| compound | space group | system | functional | remark | result | experiment |
|---|---|---|---|---|---|---|
| Ba1 O6 Ta2 | #123 | - | r²SCAN | - | E above hull 56 meV atom⁻¹; E_coh 7.12 eV/atom; density 7.77 g/cc; ΔEf with SOC -3.223 eV/atom | Ba1 O6 Ta2 (hexagonal, P6/mmm): density 7.65 g/cm³ (experimental density) |
| Cd2 Se1 Te5 Zn4 | #156 | neutral missing Cd atom (site 1 of 2), cell size N_atoms = 36 | r2SCAN+D3(BJ) | doubtful: the moment doesn't fit the electron count, so bands are partly filled on this k-mesh | total magnetization of the cell 0.625 μ_B; maximum local spin moment 0.084 μ_B | - |
| Lu2O3 | Ia-3 | - | PBEsol | - | K0 161 GPa | bulk modulus 139.74 GPa (Mn2O3 type, polycrystal, 293 K, adiabatic, 96% dense, resonance) |
| Ti2FeIr2CuIn2 | P-4m2 | - | r²SCAN | - | distance between the nearest titanium and iron atoms 2.69 Å; distance between the nearest titanium and iridium atoms 2.69 Å; distance between the nearest copper and indium atoms 2.70 Å; distance between the nearest iridium and indium atoms 2.70 Å | - |